Computed values

According to DFT-PBEsol, Ru2BiO6 (ruthenium bismuth oxide) (P-31m, no. 162) has an enthalpy of formation of -1.11 eV per atom.

At the BLYP level, normal spinel magnesium aluminate shows an enthalpy of formation of -3.17 eV per atom. As measured, it has a formation enthalpy of -2300.3 kJ/mol (spinel, 298 K, assessed for consistency with phase equilibria).

At the DFT-r2SCAN level, intermetallic Na8CaPd (Cmcm, no. 63) shows an enthalpy of formation of -0.12 eV per atom.

According to DFT-HSE06, barium triselenide (P-421m, no. 113) has an enthalpy of formation of -1.18 eV per atom.

At the r2SCAN+U level, CoMgB2O5 (P-1, no. 2) shows an enthalpy of formation of -2.50 eV per atom.

According to DFT-r2SCAN, intermetallic Nb5Mn (P4/mmm, no. 123) has an enthalpy of formation of 0.04 eV per atom.

According to DFT-r2SCAN, Cu2AmO10P2 (C2/m, no. 12) has an enthalpy of formation of -1.94 eV per atom.

According to DFT-r2SCAN, Ti3AlC (titanium aluminum carbide) (Cmcm, no. 63) has an enthalpy of formation of -0.66 eV per atom.

According to DFT-r2SCAN, Na2C3O2 (C2/c) has an enthalpy of formation of -0.77 eV per atom.

According to LAK, CaSn4 (I4/mmm) has an enthalpy of formation of 0.08 eV per atom.

According to DFT-HSE06, intermetallic Nb2NiAl8 (P4/mmm, no. 123) has an enthalpy of formation of -0.38 eV per atom.

At the r2SCAN+rVV10 level, InGeF3 (Cm, no. 8) shows an enthalpy of formation of -2.04 eV per atom.

According to DFT-PBEsol, intermetallic ZnPt5 (C2/m, no. 12) has an enthalpy of formation of -0.19 eV per atom.

At the DFT-PBEsol level, Al2K2Po3Te (Fmm2, no. 42) shows an enthalpy of formation of -0.59 eV per atom.

At the PET-OMat-S (machine-learned potential) level, intermetallic HfTa3V4 (P4/mmm, no. 123) shows an enthalpy of formation of 0.08 eV per atom.

According to DFT-r2SCAN, CdBe2F6 (cadmium beryllium fluoride) (C2/c, no. 15) has an enthalpy of formation of -3.13 eV per atom.

According to r2SCAN+U+rVV10, Cs3Mo2Cl9 (P63/mmc) has an enthalpy of formation of -1.82 eV per atom.

According to r2SCAN+rVV10, KPbNpCl6 (potassium lead neptunium chloride) (P-31c, no. 163) has an enthalpy of formation of -2.06 eV per atom.

According to DFT-r2SCAN, intermetallic ScHfPdCu (F-43m, no. 216) has an enthalpy of formation of -0.45 eV per atom.

According to HSE06+D3, Ga12PoS11 (P3m1, no. 156) has an enthalpy of formation of -0.68 eV per atom.

According to r2SCAN+rVV10, Zn3Sb2P4 (P21/c, no. 14) has an enthalpy of formation of -0.17 eV per atom.

At the DFT (LDA) level, Cd3Zn2Se3Te2 (Cm) (remark: doubtful: it includes the strain energy of another functional's geometry) shows an enthalpy of formation of -0.47 eV per atom.

According to DFT-PBEsol, CdPO2Cl (P21/m) has an enthalpy of formation of -1.31 eV per atom.

According to TM, W3VSe5Te3 (P3m1, no. 156) (remark: doubtful: it includes the strain energy of another functional's geometry) has an enthalpy of formation of -0.26 eV per atom.

According to DFT-r2SCAN, V6AuSb (vanadium gold antimonide) (Pm-3, no. 200) has an enthalpy of formation of -0.18 eV per atom.

According to optB88-vdW, NiCuCl6 (nickel copper chloride) (R-3, no. 148) has an enthalpy of formation of -0.67 eV per atom.

At the DFT-r2SCAN level, intermetallic CaAu3AlSn (C2/c, no. 15) shows an enthalpy of formation of -0.47 eV per atom.

According to DFT-r2SCAN, Ni3S (nickel sulfide) (C2, no. 5) has an enthalpy of formation of -0.15 eV per atom.

According to r2SCAN+rVV10, In7TaSe20 (indium tantalum selenide) (P1, no. 1) has an enthalpy of formation of -0.43 eV per atom.

According to DFT-r2SCAN, SnCdAsSb (R3m, no. 160) has an enthalpy of formation of -0.13 eV per atom.

According to DFT (LDA), AlCsAsH (P3m1, no. 156) has an enthalpy of formation of -0.50 eV per atom.

At the DFT-r2SCAN level, L12 AlCu3 (Pm-3m, no. 221) shows an enthalpy of formation of -0.19 eV per atom. As measured, AlCu3 (phase not stated) has a formation enthalpy of -16.8 kcal/mol (298 K).